Simulation summary

- YInN2 (Pmmm): DFT (r2SCAN) unit cell volume 164.1 Å³, number of atoms in the cell 12
- orthorhombic Cu2LaSb2 (Cmcm): r2SCAN+rVV10 unit-cell volume 441.8 Å³, number of formula units Z 4, volume per atom 22.09 Å³
- monoclinic Bi2In4Ca (C2/m): HSE12 volume of the conventional unit cell 395.6 Å³, number of atoms in the cell 14
- rhombohedral PtBaF6 (R-3): DFT (r2SCAN) unit cell volume (hexagonal axes, 24 atoms) 341.3 Å³
- monoclinic Cd2Pb4SeS3Te2 (Cm): DFT (PBEsol) volume of the conventional unit cell (24 atoms) 634.3 Å³
- rhombohedral YGdAs2 (R-3m): DFT (PBEsol) unit cell volume (hexagonal axes, 12 atoms) 289.4 Å³, volume per atom 24.11 Å³
- tetragonal CdPd6Pt (P4/mmm): MACE-MPA-0 (machine-learned potential) unit cell volume (8 atoms) 127.6 Å³
- cubic Ir7Ru (Fm-3m): DFT (r2SCAN) cell volume (32 atoms) 451.8 Å³